DFT results

r2SCAN gives RuTl₂Cl₂Br₄ in C2/m, no. 12 a closest atom–atom distance of 2.298 Å.